Crystal & Symmetry & Method & Result \\
\hline
Sn3Zn3Te5Se & #8 & rVV10 & unit cell volume 792.8 Å³; number of formula units Z 2 \\
BaPbIrGe2 & #107 & vdW-DF2 & unit cell volume (10 atoms) 272.1 Å³; volume per atom 27.21 Å³ \\
Hf2InP & #194 & SevenNet-0 (machine-learned potential) & unit cell volume 165.2 Å³; number of atoms in the cell 8 \\
Ag2CuAuGa8 & I4/mmm & PET-OMAD-S (machine-learned potential) & unit cell volume 433.0 Å³; number of atoms in the cell 24 \\
La2GeP & #63 & r2SCAN & unit cell volume 444.6 Å³; number of atoms in the cell 16 \\
V3WCN2 & #44 & GFN1-xTB (tight binding) & unit cell volume 125.3 Å³; number of formula units Z 2 \\
La2SnN2S2 & #187 & r2SCAN & unit cell volume 143.7 Å³; number of atoms in the cell 7 \\
L12 TiNi3 & Pm-3m & PBEsol & unit cell volume (Z = 1) 44.98 Å³ \\
ScTaV4 & #216 & PET-OMat-S (machine-learned potential) & unit cell volume (24 atoms) 379.0 Å³ \\
CaSrHf2O6 & P4/mmm & MACE-MPA-0+D3(BJ) (machine-learned potential) & unit cell volume 137.9 Å³; number of formula units Z 1 \\
Cd4S3Te & #166 & MACE-MPA-0 (machine-learned potential) & unit cell volume (hexagonal axes) 545.2 Å³; number of formula units Z 3; volume per atom 22.72 Å³ \\
Sb2STe2 & R3m & r2SCAN+rVV10 & unit cell volume (hexagonal axes) 444.3 Å³; number of atoms in the cell 15; volume per atom 29.62 Å³ \\